First-principles data

- hexagonal GdCuO$_2$ (P6$_3$/mmc), neutral copper vacancy, in the copper-rich limit: r2SCAN ΔE$_f$ 1.68 eV
- Na4PuO4(OH)3·2H2O (P-1), neutral Pu vacancy, Pu-rich: r2SCAN ΔE$_f$ 13.76 eV
- orthorhombic tetraindium triselenide (Pnnm), neutral indium vacancy, 4g site at (0.1, 0.43, 0), under In-rich conditions: r2SCAN+rVV10 ΔE$_f$ 0.66 eV
- monoclinic Mg$_2$La$_3$Ga$_9$ (C2/m), neutral gallium vacancy (12-fold site), 28-atom simulation cell, with respect to the elemental phases: PBEsol ΔE$_f$ 1.50 eV
- trigonal Ga$_7$AlTe$_4$Se$_4$ (P3m1), neutral gallium vacancy (site 3 of 7), 48-atom simulation cell, with respect to the elemental phases: rVV10 ΔE$_f$ 1.57 eV
- V2Te (P4/nmm), neutral V vacancy, site 2c at 0.25 0.25 0.81, V-rich: r2SCAN+rVV10 ΔE$_f$ 1.82 eV
- monoclinic CuSnBiSe$_3$ (P2$_1$/m), neutral copper-on-tin antisite, 24-atom simulation cell, with respect to the elemental phases: HSE06 (remark: doubtful: it includes the strain energy of another functional's geometry) ΔE$_f$ 1.06 eV
- CaMg3Zn8 (Cm), neutral Zn vacancy (site 3 of 4), 36-atom cell, from the pure elements: HSE06 (remark: doubtful: it includes the strain energy of another functional's geometry) ΔE$_f$ 0.57 eV
- trigonal Ti$_2$Si (P31m), neutral interstitial hydrogen, Si-rich environment, 27 atoms per supercell: AM05 (remark: doubtful: it includes the strain energy of another functional's geometry) ΔE$_f$ -0.55 eV
- rhombohedral Ta$_2$CoAl$_3$ (R-3m), neutral aluminum-on-tantalum antisite, 24-atom simulation cell, with respect to the elemental phases: AM05 (remark: doubtful: it includes the strain energy of another functional's geometry) ΔE$_f$ 0.98 eV
- tetragonal ScVAu$_4$ (P4/mmm), neutral scandium vacancy, 24-atom simulation cell, with respect to the elemental phases: r2SCAN ΔE$_f$ 3.44 eV